First-principles data

Crystal & Symmetry & Method & Result \\
\hline
strontium calcium rhodium oxide (Sr$_2$CaRhO$_6$) & Fm-3m, #225 & DFT (r2SCAN) & cell volume V (Z = 4) 551.2 Å³ \\
AuAg$_7$ intermetallic & Pmm2, #25 & MACE-MPA-0 (machine-learned potential) & unit cell volume 144.0 Å³; number of formula units Z 1; volume per atom 18.00 Å³ \\
NeTe$_2$ & Pmmm, #47 & optB86b-vdW & conventional cell volume (3 atoms) 98.22 Å³; volume per atom 32.74 Å³ \\
YOsCl & P4/nmm & DFT-PBE & unit-cell volume (6 atoms) 142.1 Å³ \\